DFT results

- Tl2Cr3Se6 in C2/m, #12: DFT (r2SCAN) resistivity × MFP, worst axis 71.7 ×10⁻¹⁶ Ω m², current spin polarization 27 %
- Hf2Pd4Au3 in C2/m, #12: DFT (r2SCAN) resistivity × MFP, worst axis 23.3 ×10⁻¹⁶ Ω m²
- VCr3As4 in P2/m, #10: DFT (r2SCAN) resistivity × MFP, worst axis 38.6 ×10⁻¹⁶ Ω m², current spin polarization 29 %
- niobium(III) oxide in C2/c, #15: DFT (r2SCAN) resistivity × MFP, worst axis 63.6 ×10⁻¹⁶ Ω m²
- YbAuAl in Pnma, #62: DFT (r2SCAN) resistivity × MFP, worst axis 23.3 ×10⁻¹⁶ Ω m²
- YFe2Ga in Pmma, #51: DFT (r2SCAN) resistivity × MFP, worst axis 21.4 ×10⁻¹⁶ Ω m², current spin polarization 60 %